DFT results

orthorhombic GdNiGe in Pnma by DFT-r2SCAN -> gadolinium 5d density of states at the Fermi energy per eV per gadolinium atom 0.54, gadolinium 4f density of states at the Fermi energy per eV per gadolinium atom 0.039, nickel 3d density of states at the Fermi energy per eV per nickel atom 0.71, germanium 4s density of states at the Fermi energy per eV per germanium atom 0.024, germanium 4p density of states at the Fermi energy per eV per germanium atom 0.49
Ti2CoGa2 in I41/amd by DFT-r2SCAN -> titanium 3d density of states at the Fermi energy per eV per titanium atom 0.82, cobalt 3d density of states at the Fermi energy per eV per cobalt atom 0.45, gallium 4s density of states at the Fermi energy per eV per gallium atom 0.007, gallium 4p density of states at the Fermi energy per eV per gallium atom 0.10